The (1 0 1) surface plane of ordered GaSb0.5P0.5 (space group #122) (terminated by half a layer of Sb over Ga, from the bulk band edges) was studied in r²SCAN, where its surface electron affinity χ equals 3.45 eV.

Within HSE06, the (1 0 3) surface plane of ZnCu2Sr2O2S2 (space group #139) (terminated by half a layer of ZnO over Sr, from the bulk band edges) is found to have a surface electron affinity χ of 1.68 eV.

Within r²SCAN, the (0 0 1) surface plane of Hf2Ba3O7 (space group #139) (terminated by O over Ba, from the bulk band edges) is found to have a surface electron affinity χ of -0.20 eV.

Within r²SCAN, the (1 0 0) surface plane of BeP2O6 (space group #20) (terminated by half a layer of O over half a layer of P, 2 O, half a layer of O and Be2P, from the bulk band edges) is found to have a surface electron affinity χ of 2.24 eV.

The (0001) surface of Mg2Ga2S5 (space group P-3m1) (ending in S over Ga, from the bulk band edges) was studied in HSE06, where its surface electron affinity χ equals 3.72 eV.

A sheet of MnGeCl4 (space group C2/m) (1 layer) was studied in LDA, where its surface electron affinity χ equals 4.78 eV.

Within r²SCAN+rVV10, the (110) surface of SnPtO4 (space group I41md) (4.6 Å film) is found to have a surface electron affinity χ of 6.07 eV.

The (0 0 1) surface plane of ordered Sb2Se2.25S0.75 (space group #2) (terminated by 2 Se over 2 Sb and Se, from the bulk band edges) was studied in HSE06, where its surface electron affinity χ equals 4.06 eV.

Within r²SCAN+rVV10, the (0 1 0) surface plane of C12H10MgO5S (space group #15) (terminated by 2 H over C2H2, from the bulk band edges) is found to have a surface electron affinity χ of 1.40 eV.

The (100) surface of In7GaP8 (space group F-43m) (ending in half a plane of In over 4 P, from the bulk band edges) was studied in HSE06, where its surface electron affinity χ equals 3.63 eV.

Within r²SCAN+rVV10, the (1 3 0) surface plane of ScCuBaTe3 (space group #63) (terminated by Cu over Ba, from the bulk band edges) is found to have a surface electron affinity χ of 3.45 eV.

The (10-10) surface of AgCuAl2O4 (space group P-6m2) (ending in CuO2 over 2 Al, from the bulk band edges) was studied in r²SCAN, where its surface electron affinity χ equals 3.81 eV.